DFT results

Boltzmann equation in r2SCAN+rVV10 run on Ag2TeS (Cmc21) finished: mean relative phonon linewidth at 300 K (dispersion-corrected r2SCAN) = 12.4 %